When BiCd₃I₃ (space group Pm, #6) is calculated with BEEF-vdW, the volume of the unit cell (7 atoms) is 321.3 Å³ and the volume per atom is 45.90 Å³.